Calculated properties

Ca2La2In2N [I41/amd] was studied in HSE06, where its magnetic moment equals 0.00 μB per formula unit.